Computed values

r²SCAN gives V2CH (space group #164) a unit cell volume (Z = 1) of 33.48 Å³.
r2SCAN+rVV10 predicts that LuTeI (space group #59) has a unit cell volume (6 atoms) of 217.2 Å³.
r2SCAN+U predicts that CuFe2O3 (space group R3m) has a unit cell volume (hexagonal axes, 18 atoms) of 201.8 Å³.
r2SCAN+rVV10 gives MgHg3Se4 (space group #160) a unit cell volume (hexagonal axes, 24 atoms) of 678.0 Å³.
r²SCAN gives NaGaAs (space group C2/m) a unit cell volume of 277.8 Å³ and a number of atoms in the cell of 12.
GGA-PBEsol gives Fe2CoNiB4 (space group #6) a unit cell volume (Z = 1) of 61.24 Å³.
r2SCAN+rVV10 predicts that Sc2SnS4 (space group #10) has a unit cell volume (7 atoms) of 159.2 Å³.
GGA-PBE predicts that PbSiF6 (space group R3) has a unit cell volume (hexagonal axes, 24 atoms) of 380.4 Å³.